Simulation summary

With DFT (r2SCAN), we obtain for CaMg2Ge2 (P4/nmm) an ε′(633 nm) of 13 and an imaginary part of the relative permittivity at 633 nm of 10. With r2SCAN with HSE06 band edges, we obtain for V_O in Ca4Nb2O9 (P21/c) (Wyck. 4e, frac. coords [0.48, 0.21, 0.22]) (remark: further charges may be stable) an E_ZPL (hole capture, initial charge +1) of 3.81 eV. Calculations on BCl3 (P63/m) (under 3 GPa) with rVV10 (remark: without LO-TO splitting) yield a highest optical phonon frequency at Γ of 897 cm^-1. Calculations on Cu11Mg4O15 (Pm) with DFT (r2SCAN) yield a me* of 12.00 mₑ. With DFT (r2SCAN), we obtain for NaAg3TiSe4 (P-43m) a me* of 1.78 mₑ. With r2SCAN+rVV10, we obtain for RbAgSeCl6 (P312) a DOS effective mass md* of the conduction band of 6.4 mₑ, a NC (300 K) of 4.1e+20 cm^-3, an E_CB2 − E_CB1 of 0.06 eV, an effective mass of holes of 14 mₑ, a m*_DOS,h of 15 mₑ and an effective density of states in the valence band at 300 K of 1.5e+21 cm^-3. With r2SCAN with HSE06 band edges, we obtain for 4H-SiC (000-1) covered by WC (remark: this method failed its lab check) an n-type barrier height of 0.90 eV and a p-type barrier height of 2.24 eV. When WC on SiC is measured, the Schottky barrier for holes is 1.81 eV (p-type, CVD WC). When WC on SiC (4H) is measured, the Schottky barrier for electrons is 1.12 eV (as-deposited contact, average, forward I-V). With r2SCAN+rVV10, we obtain for CsCeCuS3 (Cmcm) a me* of 27.00 mₑ.